DFT results

According to DFT (r2SCAN), Os-189 Moessbauer spectrometry of trigonal SrCoOsO6 (P312, No. 149) has an Os Mössbauer isomer shift with respect to the ¹⁸⁹Ir source of -1.68 mm/s. At the DFT (r2SCAN) level, the 189Os Mössbauer spectrum of SmOsSi3 (I4mm) shows an Os Mössbauer isomer shift with respect to the ¹⁸⁹Ir source of -0.54 mm/s. According to DFT (r2SCAN), the 189Os Mössbauer spectrum of Sr2FeOsO6 (Fm-3m) has an Os Mössbauer isomer shift with respect to the ¹⁸⁹Ir source of -0.20 mm/s. At the DFT (r2SCAN) level, Os-189 Moessbauer spectrometry of C15 UOs2 shows an Os Mössbauer isomer shift with respect to the ¹⁸⁹Ir source of -1.46 mm/s. At the DFT (r2SCAN) level, Os-189 Moessbauer spectrometry of rhombohedral Ce2Ni3Os (R-3m, No. 166) shows an Os Mössbauer isomer shift with respect to the ¹⁸⁹Ir source of -1.55 mm/s. According to DFT (r2SCAN), Os-189 Moessbauer spectrometry of trigonal TlOs(PO4)2 (P-3, No. 147) has an Os Mössbauer isomer shift with respect to the ¹⁸⁹Ir source of 0.26 mm/s. According to r2SCAN+rVV10, Os-189 Moessbauer spectrometry of triclinic osmium(VII) fluoride (P-1, No. 2) has an Os Mössbauer isomer shift with respect to the ¹⁸⁹Ir source of -1.45 mm/s. According to DFT (r2SCAN), the 189Os Mössbauer spectrum of TbOsB2 (Pnma) has an Os Mössbauer isomer shift with respect to the ¹⁸⁹Ir source of -0.03 mm/s.